Simulation summary

formula & space group & theory & result \\
\hline
PtRb$_2$I$_2$Br$_4$ & I4/mmm, no. 139 & r2SCAN+rVV10 & volume of the unit cell (18 atoms) 606.2 Å³ \\
Au$_5$Ca$_4$Si$_2$ & P2/m, no. 10 & r2SCAN & volume of the unit cell 245.4 Å³; number of atoms in the cell 11; volume per atom 22.31 Å³ \\
Ga$_2$InAl$_2$As$_5$ & Cm, no. 8 & HISS & volume of the unit cell 470.4 Å³; number of formula units Z 2 \\
SnTiS$_2$Se$_2$ & P$\bar{3}$m1, no. 164 & LDA & volume of the unit cell (6 atoms) 127.3 Å³ \\